First-principles data

Crystal & Space group & Theory & Result \\
\hline
AlPSe$_2$S$_2$ & P1, #1 & r2SCAN+rVV10 & gap slope with pressure -110 meV/GPa; calculated gap slope with log volume 2.87 eV; calculated least direct gap slope with log volume 0.21 eV; hydrostatic bulk modulus 26.2 GPa \\
AcSbOS$_2$ & P4/nmm, #129 & HSE06 & calculated least direct gap 0.67 eV; calculated band gap with spin-orbit coupling 0.56 eV; calculated least direct gap with spin-orbit coupling 0.56 eV \\